Formula & Space group & Case & Functional & Remark & Result \\
\hline
AlFe$_2$ & Cmcm & - & DFT-r2SCAN & - & magnetic moment 1.66 μB per atom \\
SrLa2F8 & Cm & electrons & r2SCAN+SOC & The electrons are so heavy that they may hop rather than move in bands, which the calculation assumes & thermoelectric power (TEP) at 900 K with doping of 1e+18 per cubic centimetre -969 uV/K; thermoelectric power (TEP) at 900 K with doping of 1e+19 per cubic centimetre -770 uV/K; thermoelectric power (TEP) at 900 K with doping of 1e+20 per cubic centimetre -572 uV/K; thermoelectric power (TEP) at 900 K with doping of 1e+21 per cubic centimetre -373 uV/K \\
Bi$_4$InTe$_7$ & P-3m1 & - & rVV10 & - & second-order elastic constant C$_{33}$ 44.91 GPa; second-order elastic constant C$_{44}$ 22.85 GPa; Poisson's ratio ν$_H$ in the Hill approximation 0.304 \\
H$_7$Li$_3$Ni$_2$ & I4/mmm & - & DFT-r2SCAN & - & ρ × λ (worst axis) 191 ×10⁻¹⁶ Ω m² \\
Pt$_9$SbSn$_2$ & P4/mmm & N$_{\mathrm{i}}^{0}$ center, cell size N$_{atoms}$ = 24 & DFT-HSE06 & - & DOS within ~0.4 eV of E$_F$ 0.278 states/eV per atom \\
In$_2$K$_2$O$_6$Ru & C2/m & - & DFT-r2SCAN & - & number of electrons in occupied 4d states per Ru atom 5.8; Ru 4d-band center vs. VBM (occupied states) -3.56 eV; number of electrons in occupied 2p states per O atom 5.0; O 2p-band center vs. VBM (occupied states) -3.68 eV \\
RbYSe2 & P63/mmc & - & r2SCAN+rVV10 & - & enthalpy of formation -2.04 eV/atom \\
CaCdF$_6$Mg & P4$_2$nm & - & DFT-r2SCAN & - & volume per atom 13.8 Å3/atom \\
RuVZr & Imma & 99Ru Mössbauer parameters & DFT-r2SCAN & - & δ$_{IS}$ (Ru, rel. to Ru metal) 0.23 mm/s; signed quadrupole coupling constant (QCC) of Ru -0.71 mm/s; zz component of the Ru electric-field-gradient tensor in its principal axis system -9.14 ×10²¹ V/m²; (V$_{xx}$ − V$_{yy}$)/V$_{zz}$ at the Ru site 0.02 \\
MnPtSb$_2$Ti$_2$ & R3m & - & DFT-r2SCAN & - & mean Bader charge on titanium atoms 1.32 e; mean Bader charge on manganese atoms -0.34 e; mean Bader charge on platinum atoms -1.57 e; mean Bader charge on antimony atoms -0.36 e \\
AlBr$_4$Tl & P2/c & - & DFT-HSE06 & - & theoretical bandgap energy 4.96 eV \\
AlY$_4$Zn$_2$ & R-3m & - & MACE-MPA-0 (machine-learned potential) & - & lowest zone-center optical phonon frequency (negative if imaginary) 78.98 cm-1 \\
LuO$_4$Y & P3m1 & - & r2SCAN+rVV10 & - & enthalpy of formation -3.14 eV/atom \\
GaMoRu$_2$ & Fm-3m & - & DFT-r2SCAN & - & DOS at E$_F$ 0.54 per eV per atom \\
beta-Si3N4 & P63/m & Ge on Si's site next to P on Si's site & DFT-r2SCAN & Ge_Si–P_Si(-5) has rearranged away from the named sites; some electrons of Ge_Si–P_Si(-5) may be the host's own; Ge_Si–P_Si(-5) may not be converged & metastable (4−/5−) transition level above the valence band 4.59 eV \\
BaZrF6 & Cmme & - & SCAN+rVV10 & doubtful: it includes the strain energy of another functional's geometry & enthalpy of formation -4.23 eV/atom \\
Cs2LiMoF6 & Fm-3m & - & r2SCAN+U & - & m*$_{DOS}$ (electrons) 22 mₑ; electron effective density of states (Nc) at room temperature 2.6e+21 per cm³; energy difference from the first conduction band to the next with the same spin 0.00 eV; hole mass 18 mₑ; hole DOS effective mass 13 mₑ; VB effective density of states at room temperature 1.2e+21 per cm³ \\
BiI$_5$Sr$_4$ & C2/m & Te$_{\mathrm{I}}$ center, 4i site, fractional coordinates 0.33, 0, 0.15, growth regime where this defect forms most readily & r2SCAN+rVV10 with HSE06 band edges & further charges may be stable & formation energy E$_f$ of the defect with charge 0 for a Fermi level at the top of the valence band 1.11 eV; formation energy E$_f$ of the defect with charge -1 for a Fermi level at the top of the valence band 1.58 eV \\
zircon-type BO$_4$Ta & - & evaluated at temperature T = 300 K & DFT-r2SCAN & - & median mean free path (MFP) of heat-conducting phonons 180 nm; median group velocity of heat-carrying phonons 4.1 km s⁻¹; τ$_{median}$ of heat-conducting phonons 41 ps \\
BrCl$_2$CsHg & P2$_1$/m & - & DFT-r2SCAN & - & hole effective mass (harmonic mean over directions) 1.262 mₑ \\
IrNiRu & Imm2 & - & DFT-r2SCAN & - & unscreened plasma energy of the conduction electrons 6.02 eV; lowest of the three principal unscreened plasma energies 5.42 eV; plasmonic quality factor −ε$_1$/ε$_2$ at 633 nm 0.58; α$_s$ (opaque sample) 24 %; visible light transmittance of a 10 nm film 8 %; hyperbolic bandwidth 0.00 eV \\
BaF$_6$Mo & R-3m & - & WC & - & lowest zone-center optical phonon frequency (negative if imaginary) -55.82 cm-1 \\
Cl$_6$FrH & C2/m & - & r2SCAN+rVV10 & - & effective mass of electrons 6.20 mₑ \\
Al$_5$Co$_4$Ta & P4/mmm & +0.5% equibiaxial strain in (001) & r2SCAN+rVV10 & - & DOS within ~0.2 eV of E$_F$ 0.414 states/eV per atom; E$_{strain}$ 0.698 meV atom⁻¹; mean biaxial stress (tension positive) 1.695 GPa \\
Ga$_2$Hf$_2$Ru & P4/mbm & - & DFT-r2SCAN & - & ρ × λ (worst axis) 49.6 ×10⁻¹⁶ Ω m²; degree of spin polarization of the current 47 % \\
Sn6SiO8 & P63mc & - & DFT-r2SCAN & - & % change in a per 1% change in cell volume 0.34; percent change in lattice parameter c per 1% change in volume 0.31 \\
AgBi$_2$Sc & P4/nmm & - & r2SCAN+rVV10 & - & interband imaginary permittivity ε″ at 3 eV 15; interband imaginary permittivity ε″ at 5 eV 7.9 \\
SrCaSnN & Cmcm & - & DFT-r2SCAN & - & modulus of rigidity 32.4 GPa; Young's modulus E 79.7 GPa; transverse contraction ratio 0.23; crystal density 4.54 g/cm3; bulk modulus 47.0 GPa; universal anisotropy index A^U 0.72 \\
Co$_4$CuSe$_8$ & F-43m & ε_[001] = +1.2%, uniaxial & DFT-r2SCAN & - & crystal density 6.395 g/cm3; ⟨d$_{NN}$⟩ 2.344 Å; shortest Cu–X distance (X in the first shell) 2.339 Å; distance from copper to the furthest atom in its first coordination sphere 2.339 Å; average transverse strain -0.413 % \\
amorphous ZrO$_2$/PtZn interface & - & - & r2SCAN with HSE06 band edges & a learned potential made the glass; doubtful & barrier height Φ$_{Bp}$ 3.528 eV \\
Al$_2$AuNi & P3m1 & - & SevenNet-l3i5 (machine-learned potential) & - & lowest zone-center optical phonon frequency (negative if imaginary) 61.15 cm-1 \\
BaIn$_2$RhZn & P4/mmm & - & DFT-r2SCAN & - & mean Bader charge on barium atoms 1.12 e; mean Bader charge on rhodium atoms -1.07 e; mean Bader charge on zinc atoms 0.00 e; mean Bader charge on indium atoms -0.02 e \\